DFT results

crystal	case	method	density of states N(E) averaged over approximately EF ± 0.2 eV [states/eV per atom]
CaPd2InGa	(100)-oriented film, thickness: approx. 9 Å, indexing: ordered cell, substitution: Si for outermost Ga	HSE12	0.355